cubic NbIn3 [Fm-3m]
functional: PBEsol
remark: doubtful: the cell and its end members may not have kept one structure
energy of mixing from Nb and In in the Im-3m structure: 506.8 meV/atom